First-principles data

Within Boltzmann equation in r²SCAN, LuInO3 (space group P63cm) is found to have a ratio of coherence conductivity κ_c to total lattice thermal conductivity κ_L at 300 K (BTE with the r2SCAN functional) of 5.05 %, a max/min LTC anisotropy at 300 K (DFT-r2SCAN + BTE) of 1.21, a 300 K lattice thermal conductivity (LTC) in the lowest-κ direction from r2SCAN Boltzmann transport calculations of 8.84 W/(m·K), a mean relative phonon linewidth at 300 K (BTE, r2SCAN) of 2.06 % and a lattice thermal conductivity (κ_xx + κ_yy + κ_zz)/3 at 300 K in r2SCAN of 9.5 W/(m·K).
The Zn(Co) defect in La3Co2Sn7 (space group P2/m) (1 in 4) was studied in optPBE-vdW, where its electronic density of states near the Fermi level (within about 0.4 eV) equals 0.590 states/eV per atom.
Within DFT (r2SCAN), Ca4SnAs (space group P4/mmm) is found to have a 4p-projected electron count per As site in the occupied bands of 5.0 and a mean energy of the filled arsenic 4p states measured from the Fermi level of -3.17 eV.
Ho5NiPb3 (space group P6_3/mcm) was studied in DFT (r2SCAN), where its maximum ρλ over the transport axes equals 37.9 ×10⁻¹⁶ Ω m².
Zr5Al3 (space group I4/mcm) was studied in DFT (r2SCAN), where its volume equals 20.7 Å³ per atom.
AgCuHgSnS4 (space group I-4) (at 300 K) was studied in DFT (r2SCAN), where its median heat-carrier MFP equals 27 nm, its thermal-conductivity-weighted median phonon group velocity equals 1.5 km/s and its median heat-carrier lifetime equals 17 ps.
Na2Fe2OSe2 (space group I4/mmm) (at 300 K) was studied in DFT (r2SCAN), where its frequency at which the normalised accumulated lattice thermal conductivity for 100 nm crystallites reaches 50% equals 71 cm-1 and its frequency at which the normalised accumulated lattice thermal conductivity for 100 nm crystallites reaches 90% equals 162 cm-1.
Within r²SCAN+rVV10, Na2Ru(OH)6 (space group P-3) is found to have an effective mass of electrons in the (001) plane of 15 m0 and an electron mass parallel to the c-axis of 24 m0.
LaAu2GaAl (space group P4/nmm) was studied in DFT (r2SCAN), where its Ga quadrupolar coupling constant C_Q (absolute value) equals 17.1 MHz, its max. NQR freq. (Ga) equals 8.55 MHz, its electric field gradient (EFG) V_zz at aluminum nuclei equals -0.18 ×10²¹ V/m², its aluminum electric field gradient (EFG) asymmetry parameter equals 0.00, its Al quadrupolar coupling constant C_Q (absolute value) equals 0.623 MHz and its max. NQR freq. (Al) equals 0.187 MHz.
MgCo2In5 (space group P4_2/m) was studied in DFT (r2SCAN), where its bare plasma frequency ω_pl equals 2.03 eV, its root-mean-square Fermi velocity equals 5.32 ×10⁵ m/s, its ρ_0λ product equals 68.3 ×10⁻¹⁶ Ω m², its lowest free-carrier plasma energy equals 1.88 eV, its largest intraband plasma frequency equals 2.28 eV and its product of resistivity and electron mean free path along the most favourable axis equals 50.8 ×10⁻¹⁶ Ω m².
Within r²SCAN+rVV10, Ba2YMgTe5 (space group Cmc2_1) is found to have a Fermi-level density of states g(E_F) in the presence of SOC of 0.45 per eV per atom.
Within DFT (r2SCAN), ordered PdSn0.5Si0.5 (space group P2_1/m) is found to have a DOS at E_F of 0.30 per eV per atom.
Within DFT (r2SCAN), La4GaCBi (space group Cmcm) is found to have an electric field gradient (EFG) V_zz at bismuth nuclei of -19.4 ×10²¹ V/m², a bismuth electric field gradient (EFG) asymmetry parameter of 0.62, a Bi quadrupolar coupling constant C_Q (absolute value) of 198 MHz and a max. NQR freq. (Bi) of 31.9 MHz.
Within DD-RSH-CAM, interstitial Mg in MgTe2O5 (space group Pbcn) (remark: further charges may be stable) is found to have a (2+/0) level relative to the valence band maximum of 2.59 eV and a (2+/0) level's depth below the conduction band minimum of 1.66 eV.
NiCo3O8 (space group R-3m) (at 600 K) was studied in r²SCAN+U+rVV10, where its median heat-carrier MFP equals 55 nm, its thermal-conductivity-weighted median phonon group velocity equals 5.0 km/s and its median heat-carrier lifetime equals 9.3 ps.
Within DFT (r2SCAN), Mg2BN2Br (space group C2/c) (at 600 K) is found to have an ω at 50% κ_ph accumulation of 88 cm-1 and an ω at 90% κ_ph accumulation of 364 cm-1.